First-principles data

- trigonal potassium lanthanum bismuth oxide (K3LaBi2O6) (No. 164): r2SCAN meta-GGA hole mass (in the ab plane) 3.1 m_e, hole mass (along c) 5.2 m_e
- monoclinic thallium plutonium chloride (TlPuCl5) (No. 15): r²SCAN+rVV10 hole mass (along b) 2.3 m_e, hole mass (at 7° from [101]) 2.6 m_e, hole mass (at 4° from [10−1]) 10 m_e
- tetragonal thallium cadmium iodide (Tl4CdI6) (No. 128): r²SCAN+rVV10 hole mass (in the ab plane) 0.76 m_e, hole mass (along c) 0.47 m_e
- orthorhombic cesium bismuth bromide (Cs2BiBr5) (No. 62): r²SCAN+rVV10 hole mass (along b) 3.4 m_e, hole mass (along c) 4.8 m_e, hole mass (along a) 38 m_e